First-principles data

compound & symmetry & theory & remark & result \\
\hline
chalcopyrite CuAlS2 & I-42d & PBE & - & magnetic moment per formula unit 0.00 μB \\
Fe2NiNa2O5 & P21/m & r2SCAN+U & the magnetic order is undecided & net magnetic moment 2.0 μB per formula unit \\
Tc2TiSi & Fm-3m & r2SCAN & - & net magnetisation per formula unit 0.00 Bohr magnetons \\
LaRhAlSi & Cmcm & r2SCAN & - & total spin moment 0.00 μB/formula unit \\
Ca3GeO & Pnma & r2SCAN+rVV10 & - & magnetic moment per formula unit 0.00 μB \\
MoTaCN & Pmm2 & r2SCAN & - & net magnetic moment 0.00 μB/formula unit \\
CdAl2GeAs4 & P-42m & r2SCAN & - & net moment 0.00 μB/formula unit \\
Zr3In2C2 & R-3m & r2SCAN & - & total magnetic moment per formula unit 0.00 μB \\